DFT results

Q: What does MACE-MPA-0+D3(BJ) (machine-learned potential) give for Sr2ZrSnO6 in I4/m, no. 87?
A: The unit cell volume is 275.4 Å³ and the number of formula units Z is 2.

Q: What does r2SCAN+U give for Rb2Cu9CdV6O26 in Pm, no. 6?
A: The unit cell volume is 546.9 Å³ and the number of formula units Z is 1.

Q: What does HSEsol give for AgAsSe2 in R-3m?
A: The unit cell volume (hexagonal axes, Z = 3) is 248.0 Å³.

Q: What does RPBE give for Ir?
A: The unit cell volume (4 atoms) is 58.53 Å³ and the volume per atom is 14.63 Å³.

Q: What does r2SCAN meta-GGA give for CuRhRuO4 in Imma, no. 74?
A: The unit cell volume (Z = 4) is 308.3 Å³.

Task: estimate the GFN1-xTB (tight binding) result for rock salt GaN in Fm-3m, no. 225.
Answer: unit cell volume 88.35 Å³ and number of atoms in the cell 8

Q: What does DFT (PBEsol) give for ZrHfC2 in P4/mmm, no. 123?
A: The unit cell volume is 49.89 Å³ and the number of atoms in the cell is 4.

Task: estimate the rigid-ion Morse (force field) result for Zr2Sn3O10 in Cmmm, no. 65.
Answer: unit cell volume (Z = 4) 738.1 Å³